At the DFT-HSE06 level, KAg2UCl8 (potassium silver uranium chloride) [No. 2] shows a maximum absolute site-projected moment within U spheres of 1.07 Bohr magnetons.